- cubic NaMgCoH6 (F-43m): GGA-PBEsol maximum longitudinal piezoelectric constant e33 1.02 C/m2, highest longitudinal piezoelectric charge constant 13.7 pC/N, maximum longitudinal piezoelectric voltage coefficient 97.0 mV m/N, largest shear component of the piezoelectric tensor dij 23.7 pC/N, hydrostatic charge constant (dh) 0.0 pC/N, highest piezoelectric coupling k² for thickness-longitudinal vibration 7.6 %